DFT results

RPA+ on HSE06's orbitals predicts that Mo hopping between interstitial positions in bixbyite In2O3 (q = +3, unpaired electrons: 3) (remark: At the lowest form or the saddle a carrier is only weakly bound, and spreads over much of the supercell; r2SCAN's value in the smaller cell, where this and the later corrections are taken, differs from the larger cell's by 0.21 eV; HSE06's own value at that k-point differs by 0.55 eV from that with the cell's usual sampling, so the defect's levels disperse or its state differs; The program warned of gap_may_close; this method missed its lab check) has an energy barrier for migration in three dimensions of 2.52 eV. RPA+ on HSE06's orbitals gives Cl hopping between interstitial positions in hexagonal BN (q = -1) (remark: this method missed its lab check) an energy barrier for diffusion within the (0 0 1) plane of 0.25 eV. r2SCAN on a learned potential's paths gives Cu diffusion via vacancies in orthorhombic copper zirconium titanium selenide (CuZrTiSe4) (space group Imma, no. 74) (path: the easiest) a diffusion energy barrier of 0.64 eV. RPA+ on r2SCAN's orbitals gives V_{Ga}-mediated Sn_{Ga} diffusion in zincblende AsGa (q = -2) (remark: this method missed its lab check) an energy barrier for migration in three dimensions of 2.15 eV. RPA+ on HSE06's orbitals gives Zn hopping between interstitial positions in ordered ferroelectric HfO4Zr (q = +2) (remark: this method missed its lab check) a migration energy Em parallel to [1 0 0] of 1.67 eV. r2SCAN predicts that Al migration by the vacancy mechanism in Ni (space group Fm-3m) (fcc, on Ni's site, paired with a vacancy of Ni) has a 3D migration energy barrier Em of 1.26 eV, a highest transition-state energy among solute hops of 0.80 eV, a diffusional activation energy of 2.73 eV, a vacancy formation energy (VFE) of 1.52 eV and a solute-vacancy binding energy (positive = attractive) of 0.05 eV. In experiments on Ni (Fm-3m), the activation energy of diffusion is 270 kJ/mol, or 2.8 eV (for Al). RPA+ on HSE06's orbitals gives B hopping between interstitial positions in zincblende GaP (q = -1) an energy barrier for migration in three dimensions of 0.80 eV. r2SCAN on a learned potential's paths predicts that N diffusion via vacancies in cubic aluminum titanium nitride (Al3TiN4) (space group Pm-3m, no. 221) (path: the easiest) has a diffusion energy barrier of 4.38 eV.